DFT results

I10La6Pt [P-1]; r2SCAN+rVV10; cell volume (17 atoms) 709.6 Å³
AlAs2In [R3m]; optB86b-vdW; unit cell volume (hexagonal axes) 309.4 Å³; number of formula units Z 3